According to DFT-HSE06, a Si atom occupying a Ga lattice site complexed with a Be atom occupying a Ga lattice site in monoclinic Ga2O3 has a complex binding energy (Fermi level at the host's own trapped hole's level, energy released on pairing) of -0.34 eV, a complex binding energy (Fermi level in the middle of the gap, energy released on pairing) of 0.35 eV, a complex binding energy (Fermi level at the conduction band minimum, energy released on pairing) of 0.35 eV and a complex binding energy (neutral pair from neutral constituents, energy released on pairing) of 3.34 eV.
At the r2SCAN+rVV10 shifted to the HSE06 gap level, C28H28CuN14 (P-1) shows a RI at 589 nm (vibration direction 41° from b) of 1.71, a refractive index at 32° from [001] at a wavelength of 589 nm of 1.73 and a n(589 nm) at 30° from the a axis of 1.85.
At the r2SCAN+U level, Pb2Ni(PO4)2 (P2_1/c) shows an elastic constant C46 of 1.3 GPa.
At the DFT-r2SCAN level, recoil-free γ-ray resonance absorption by tin-119 in HfFe4Sn (F-43m) shows a Sn isomer shift relative to CaSnO3 or SnO2 of 1.32 mm/s and a tin quadrupole splitting Δ of 0.00 mm/s.
According to r2SCAN+rVV10, ZrI2Br (Ama2) has an absolute value of eQV_zz/h at the bromine nucleus of 79.6 MHz and a max. NQR freq. (Br) of 42.5 MHz.
According to r2SCAN+rVV10, CuGaSe2(103) [I-42d] deposited on AgAlS2(103) [I-42d] (remark: not checked against measurements) has a valence-band edge of CuGaSe2 above that of AgAlS2 of 1.23 eV and a conduction-band edge of CuGaSe2 above that of AgAlS2 of -0.71 eV.
At the r2SCAN+rVV10 level, La8Ir3PtTe4 (R-3m) (remark: metallic, and in good metals electrons carry most of the heat) shows a Pugh's ratio B/G of 2.40, a longitudinal elastic wave velocity (v_l) of 3.58 km s⁻¹, a S-wave velocity V_S of 1.86 km s⁻¹, an average sound velocity of 2.08 km s⁻¹, a Θ_D of 199 K and a minimum lattice thermal conductivity κ_min of 0.42 W/(m·K).
At the r2SCAN+U level, Rb2Pu2Br7 (Cmmm) shows a g(E_F) of 0.80 per eV per atom.
According to r2SCAN with HSE06 band edges, a Sc-site vacancy in ZnSc2S4 thiospinel (defect formation energy minimized over growth conditions) (remark: further charges may be stable) has an E_form (E_F at midgap) of 3.00 eV.
According to DFT-r2SCAN, DyRhSn (P-62m) has a principal component of the electric field gradient at the tin site of -8.09 ×10²¹ V/m² and a tin electric field gradient (EFG) asymmetry parameter of 0.52.
According to DFT-r2SCAN, ZrNb2Si (Cmcm) has an absolute value of eQV_zz/h at the niobium nucleus of 35.8 MHz, a max. NQR freq. (Nb) of 5.70 MHz, a principal component of the electric field gradient at the silicon site of -0.91 ×10²¹ V/m² and a silicon electric field gradient (EFG) asymmetry parameter of 0.20.
At the DFT-r2SCAN level, Mg13Ir3 (R-3c) shows an elastic shear modulus of 29 GPa and an elastic modulus of 75 GPa.